When TlH2Br3 in C2/c is calculated with r2SCAN+rVV10, the conventional cell volume (24 atoms) is 583.7 Å³ and the volume per atom is 24.32 Å³.